Task: estimate the MS2 result for rhombohedral Hf₃Si₃N₈ (space group No. 146).
Answer: unit cell volume (hexagonal axes) 481.8 Å³ and number of formula units Z 3

Task: estimate the optB88-vdW result for tetragonal CsSrSb (space group No. 129).
Answer: unit cell volume (Z = 2) 290.8 Å³ and volume per atom 48.47 Å³

Task: estimate the r2SCAN+rVV10 result for Cu2ZnGeTeSe3 (space group P1).
Answer: unit cell volume 182.0 Å³ and number of atoms in the cell 8

Q: What does r2SCANh give for LiH (space group Fm-3m)?
A: The unit cell volume (8 atoms) is 64.08 Å³.